Simulation summary

r2SCAN meta-GGA run on TiV5Pd2 intermetallic (space group P-4m2, #115) finished: magnetic moment per atom = 0.00 μB/atom
r2SCAN meta-GGA run on MnAl2Se2S2 (space group C2) finished: magnetic moment per atom = 0.00 μB/atom
r2SCAN+U run on strontium cobalt fluoride (SrCoF4) (space group P2_1, #4) finished: magnetic moment per atom = 0.00 μB/atom
r2SCAN meta-GGA run on Sc2ZrAl5 intermetallic (space group I4/mmm, #139) finished: magnetic moment per atom = 0.08 μB/atom
r2SCAN+rVV10 run on cesium barium strontium oxide (Cs2Ba2SrO4) (space group P3m1, #156) finished: magnetic moment per atom = 0.00 μB/atom
r2SCAN meta-GGA run on VFeIrAl intermetallic (space group F-43m, #216) finished: magnetic moment per atom = 0.00 μB/atom
r2SCAN meta-GGA run on strontium scandium oxide (SrSc2O) (space group R-3m, #166) finished: magnetic moment per atom = 0.00 μB/atom
DFT (PBEsol) run on strontium iron iridium germanide (Sr2FeIr4Ge3) (space group P-4m2, #115) finished: magnetic moment per atom = 0.31 μB/atom
r2SCAN meta-GGA run on B2 Ir1 Os4 Sc2 W1 (space group P4/mbm, #127) finished: magnetic moment per atom = 0.00 μB/atom
HSE06 hybrid DFT run on FeGa2S4 (space group P-3m1), spins alternating (10-10) planes finished: magnetic moment per atom = 0.00 μB/atom
MS-PBEl run on CaMoMnP2 (space group I-4m2), on the lattice of CaCrMnP2 finished: magnetic moment per atom = 0.55 μB/atom
SCAN+rVV10 run on C4 Cu1 N6 (space group P4_2/mnm, #136), on the lattice of MnC4N6 finished: magnetic moment per atom = 0.09 μB/atom
r2SCAN meta-GGA run on NiPd5Te (space group P4/mmm) finished: magnetic moment per atom = 0.00 μB/atom
WC run on As1 Mn1 O1 Rh1 (space group Pmmn, #59), spins parallel finished: magnetic moment per atom = 1.07 μB/atom
M11 run on C6H8Cl6Cu2N4 (space group P-1), -1.6% biaxial strain in the (001) plane (remark: not the ground state) finished: magnetic moment per atom = 0.08 μB/atom
r2SCAN meta-GGA run on C2 P1 Sn1 V4 (space group P-6m2, #187) finished: magnetic moment per atom = 0.00 μB/atom